Calculated properties

crystal	symmetry	case	method	remark	result
Sc3ZnO	P63/m	-	DFT-r2SCAN	-	log moment slope with log volume 0.13; hydrostatic bulk modulus 94.1 GPa
beta-Sr2SiO4	-	Cl at the O position (ClO), site 4e, (x, y, z) = (0.29, 0.0, 0.57), μ limit with the lowest defect E_form	r2SCAN with HSE06 band edges	-	formation energy with Fermi level at valence band top (charge +1) -1.26 eV; formation energy with Fermi level at valence band top (charge -1) 9.37 eV
ZrHoSb	I4/mmm	-	r2SCAN+rVV10	-	nearest neighbours (Zr–Zr) 3.00 Å; nearest neighbours (Zr–Sb) 3.06 Å; nearest neighbours (Ho–Sb) 3.08 Å
Mo2AlBi3O12	C2/c	-	DFT-r2SCAN	-	electron effective mass 4.70 electron masses
orthorhombic SiSe2	-	at p = 2 GPa	r2SCAN0	-	calculated smallest direct gap 3.672 eV
RhYGe	Cmcm	-	DFT-r2SCAN	-	volume 18.7 Å³ per atom
Pt9RuFe2	P4/mmm	-	DFT-r2SCAN	-	mean Bader charge (Fe) 1.05 e; mean Bader charge (Ru) 0.57 e; mean Bader charge (Pt) -0.30 e
Fe (110) on CuInTe2 (110)	-	-	r2SCAN+rVV10	this method failed a lab check: work of separation	work of separation 1.98 J/m²